DFT results

| compound | space group | functional | remark | result |
|---|---|---|---|---|
| MgScAlO4 | No. 12 | r2SCAN+rVV10 | - | unit cell volume 298.2 Å³; number of atoms in the cell 28 |
| Ag3SnSe4 | No. 42 | PET-OMat-S (machine-learned potential) | - | unit cell volume (Z = 4) 894.6 Å³ |
| P2S | P21/m | LDA | - | cell volume V (6 atoms) 110.8 Å³ |
| VCoSi | No. 216 | MACE-MPA-0 (machine-learned potential) | - | unit-cell volume 163.8 Å³; number of atoms in the cell 12 |
| Bi6Se4S2Te3 | P-1 | rev-vdW-DF2 | - | unit cell volume (15 atoms) 454.0 Å³ |
| Sr4Zn3In | No. 25 | r²SCAN | - | unit cell volume (8 atoms) 260.3 Å³ |
| boric oxide | No. 9 | r²SCAN | - | unit-cell volume 143.6 Å³; number of formula units Z 4 |
| β-lithium aluminide | - | r²SCAN | - | cell volume 255.0 Å³; number of atoms in the cell 16 |
| TiNbMnRu | P4mm | r²SCAN | - | unit cell volume 57.44 Å³; number of formula units Z 1 |
| LaNiPtGa | No. 160 | GGA-PBEsol | - | unit cell volume (hexagonal axes, Z = 3) 230.1 Å³ |
| beta-digallium triselenide | No. 9 | r2SCANh | - | unit cell volume 501.8 Å³; number of atoms in the cell 20; volume per atom 25.09 Å³ |
| cadmium(II) oxide | No. 156 | GGA-PBEsol | - | unit cell volume (10 atoms) 161.2 Å³ |
| zirconium disilicide | No. 180 | r2SCAN+rVV10 | - | volume of the unit cell 148.8 Å³; number of formula units Z 3 |
| rock salt gallium(III) arsenide | - | PET-OMAD-S (machine-learned potential) | - | volume of the conventional unit cell (Z = 4) 149.4 Å³; volume per atom 18.68 Å³ |
| 2H-aluminium phosphide | - | r²SCAN | - | unit cell volume (4 atoms) 81.97 Å³ |
| β-NaFeO2-type lithium indium sulfide | - | GGA-PBE | - | unit cell volume (Z = 4) 374.9 Å³ |
| Be5STe4 | No. 44 | r²SCAN | - | volume of the unit cell (20 atoms) 416.8 Å³ |
| AuBi2 | Fm-3m | GGA-PBE | - | unit-cell volume 355.0 Å³; number of formula units Z 4 |
| Ti10Ga3Sb3 | No. 189 | r²SCAN | - | unit cell volume (16 atoms) 280.6 Å³ |
| Ni2CuAl2 | No. 156 | EAM (force field) | - | volume of the unit cell 75.13 Å³; number of formula units Z 1; volume per atom 15.03 Å³ |
| Rb2CsRuF6 | Fm-3m | r²SCAN | - | unit cell volume 845.5 Å³; number of formula units Z 4 |
| Co2Pt3Ni4 | C2/m | r²SCAN | - | unit cell volume 222.4 Å³; number of atoms in the cell 18; volume per atom 12.36 Å³ |
| ceria (cerium(IV) oxide) | - | PET-OMat-S (machine-learned potential) | - | volume of the unit cell 163.1 Å³; number of atoms in the cell 12 |
| In7PAs6 | R3 | PET-OMat-S (machine-learned potential) | - | volume of the conventional unit cell (hexagonal axes, Z = 3) 1225 Å³ |
| PbBi2S4 | No. 62 | AM05 | it relaxed far from the starting structure | conventional cell volume (28 atoms) 718.5 Å³ |
| In3GaAl4O12 | No. 146 | MACE-MPA-0 (machine-learned potential) | - | volume of the conventional unit cell (hexagonal axes) 616.8 Å³; number of atoms in the cell 60; volume per atom 10.28 Å³ |
| Ga2AlN3 | P3m1 | GGA-PBEsol | - | volume of the unit cell (Z = 1) 66.41 Å³; volume per atom 11.07 Å³ |
| Ta13W3 | Amm2 | r²SCAN | - | cell volume 562.9 Å³; number of atoms in the cell 32 |
| trimanganese carbide | No. 62 | MACE-MPA-0 (machine-learned potential) | - | volume of the conventional unit cell (Z = 4) 147.1 Å³ |
| β-tellurium dioxide | - | r2SCAN+rVV10 | - | unit-cell volume 365.5 Å³; number of formula units Z 8 |
| HfZrTiN3 | P3m1 | SevenNet-0 (machine-learned potential) | - | volume of the conventional unit cell (6 atoms) 67.27 Å³ |
| MgCd2SeTe2 | No. 156 | PET-MAD-S 1.6 (machine-learned potential) | - | cell volume (Z = 1) 193.5 Å³ |